DFT results

crystal & space group & theory & result \\
\hline
CdZnS$_{2}$ & #156 & r2SCAN meta-GGA & effective hole mass parallel to the ab plane 0.97 m0; m*$_{h}$,∥c 1.9 m0 \\
Dion–Jacobson RbBiNb$_{2}$O$_{7}$ & - & r2SCAN meta-GGA & b-axis hole mass m$_{h}$,b 5.5 m0; m*$_{h}$,∥c 5.8 m0 \\
hexagonal trilithium phosphide & #194 & r2SCAN meta-GGA & effective hole mass parallel to the ab plane 0.83 m0; m*$_{h}$,∥c 2.4 m0 \\
Na$_{3}$PrY$_{2}$Te$_{6}$ & #12 & r²SCAN+rVV10 & m$_{h}$* (∥ a) 0.42 m0; b-axis hole mass m$_{h}$,b 0.42 m0; m$_{h}$* (⊥ ab plane) 2.1 m0 \\
C3H15Cl3MnNO3P & P21 & r²SCAN+rVV10 & m$_{h}$* (∥ a) 5.6 m0 \\
Am$_{2}$Zr$_{7}$O$_{16}$ & #148 & r2SCAN meta-GGA & m*$_{h}$,∥c 32 m0 \\
La$_{3}$SiN$_{3}$Se$_{2}$ & #148 & r2SCAN meta-GGA & effective hole mass parallel to the ab plane 12 m0; m*$_{h}$,∥c 11 m0 \\
tungstic oxide & #185 & r2SCAN meta-GGA & effective hole mass parallel to the ab plane 3.0 m0; m*$_{h}$,∥c 1.2 m0 \\
C2H2CdClN3 & C2/c & r²SCAN+rVV10 & m*$_{h}$,∥c 3.1 m0; b-axis hole mass m$_{h}$,b 3.3 m0; hole effective mass along a* 5.8 m0 \\
Li3RaP2 & C2/m & r2SCAN meta-GGA & b-axis hole mass m$_{h}$,b 0.44 m0; m$_{h}$* (4° from c) 0.73 m0; hole mass 4° off the bc-plane normal 12 m0 \\
ZnCrP$_{2}$O$_{7}$ & #2 & r²SCAN+U & m*$_{h}$,∥c 5.9 m0 \\
ZnSiO3 & Ibam & r2SCAN meta-GGA & m*$_{h}$,∥c 8.2 m0; m$_{h}$* (∥ a) 8.3 m0; b-axis hole mass m$_{h}$,b 16 m0 \\
Sr2BiF & Cmce & r²SCAN+rVV10 & m$_{h}$* (∥ a) 0.18 m0; m*$_{h}$,∥c 0.38 m0; b-axis hole mass m$_{h}$,b 0.90 m0 \\
CsPa(AsO$_{4}$)$_{2}$ & #164 & r2SCAN meta-GGA & effective hole mass parallel to the ab plane 3.9 m0; m*$_{h}$,∥c 3.7 m0 \\
PbMnBr$_{6}$ & #162 & r²SCAN+U+rVV10 & effective hole mass parallel to the ab plane 1.9 m0; m*$_{h}$,∥c 0.53 m0 \\
Ba$_{2}$Mg$_{2}$CuP$_{3}$ & #194 & r2SCAN meta-GGA & effective hole mass parallel to the ab plane 0.35 m0; m*$_{h}$,∥c 20 m0 \\
SrTmSi$_{4}$N$_{7}$ & #186 & r2SCAN meta-GGA & effective hole mass parallel to the ab plane 6.1 m0; m*$_{h}$,∥c 0.80 m0 \\
monoclinic GaCsSb2 & C2/c, monoclinic & r²SCAN+rVV10 & hole effective mass at 8° from [10$\bar{1}$] 0.52 m0; b-axis hole mass m$_{h}$,b 1.4 m0; hole effective mass at 9° from [101] 2.3 m0 \\
CaAgSbTe3 & P21/m & r²SCAN+rVV10 & b-axis hole mass m$_{h}$,b 0.34 m0; m$_{h}$* (∥ a) 2.7 m0; m$_{h}$* (⊥ ab plane) 12 m0 \\
BaSrCa2Se4 & P2/m & r²SCAN+rVV10 & hole effective mass at 10° from [101] 0.64 m0; b-axis hole mass m$_{h}$,b 0.82 m0; hole effective mass at 10° from [10$\bar{1}$] 0.97 m0 \\
BaNb$_{8}$O$_{14}$ & #55 & r2SCAN meta-GGA & b-axis hole mass m$_{h}$,b 1.8 m0; m*$_{h}$,∥c 5.2 m0; m$_{h}$* (∥ a) 6.6 m0 \\
FrZnF$_{4}$ & #140 & r2SCAN meta-GGA & effective hole mass parallel to the ab plane 3.2 m0; m*$_{h}$,∥c 2.4 m0 \\
SmErCr$_{2}$O$_{8}$ & #22 & r²SCAN+U & m$_{h}$* (∥ a) 3.2 m0; b-axis hole mass m$_{h}$,b 9.3 m0; m*$_{h}$,∥c 9.9 m0 \\
Cu$_{2}$InGaS$_{4}$ & #121 & r2SCAN meta-GGA & effective hole mass parallel to the ab plane 0.77 m0; m*$_{h}$,∥c 1.1 m0 \\